Calculated properties

Calculations on an isolated sheet of Hf4SSe6Te (space group Cm) (2L) with r2SCAN+D3(BJ)-ATM yield a cleavage energy of 0.26 J/m2.